Task: estimate the DFT (PBEsol) result for BaGaSnSb3 (barium gallium tin antimonide) (P2_1/m).
Answer: atomic volume 31.7 Å3/atom

Q: What does the Bethe-Salpeter equation for an X-ray absorption spectrum (on r2SCAN's bands) give for AgCuAl2S4 (silver copper aluminum sulfide) (I-42m)?
A: The X-ray absorption cross section at the first maximum of the sulfur K edge from the Bethe–Salpeter equation is 0.26 Mb.

Task: estimate the DFT (r2SCAN) result for Au3Sb2 (gold antimonide) (C2/c).
Answer: antimony electric field gradient (Vzz) 9.42 ×10²¹ V/m², EFG asymmetry parameter η at the Sb site 1, magnitude of CQ(Sb) 124 MHz and highest nuclear quadrupole resonance frequency of antimony 32.7 MHz

Q: What does hybrid DFT (HSE06) give for the (111) surface of Zr3SnO8 (P-43m) (ending in 3 O over O, from the bulk band edges)?
A: The conduction band minimum below the vacuum level is 2.20 eV.

Q: What does DFT (r2SCAN) give for intermetallic Mn3RuIr12 (P4/mmm)?
A: The largest spin magnetic moment in an atom-centered sphere is 3.46 μ_B.

Task: estimate the r2SCAN+rVV10 with HSE06 band edges result for a TiTe2(0001) (P-3m1) contact on KH(110) (Fm-3m) (remark: this method failed a lab check: a barrier's change between two metals on one substrate).
Answer: electron injection barrier 3.75 eV and hole injection barrier 0.757 eV

Task: estimate the r2SCAN with spin–orbit coupling result for mobile electrons in AgH3C5O3S (P-1) (remark: The electrons are so heavy that they may hop rather than move in bands, which the calculation assumes).
Answer: thermoelectric power at 600 K and a carrier density of 1e+18 cm⁻³ -726 μV/K, thermoelectric power at 600 K and a carrier density of 1e+19 cm⁻³ -527 μV/K, thermoelectric power at 600 K and a carrier density of 1e+20 cm⁻³ -328 μV/K and thermoelectric power at 600 K and a carrier density of 1e+21 cm⁻³ -123 μV/K

Task: estimate the DFT (PBEsol) result for CaSb2SnO6 (R3) (+2.25% shear strain between [1-100] and [0001]).
Answer: lowest zone-center optical phonon frequency (negative if imaginary) 64.13 cm⁻¹, average high-frequency dielectric constant 4.486 and static refractive index n(0) averaged over directions 2.118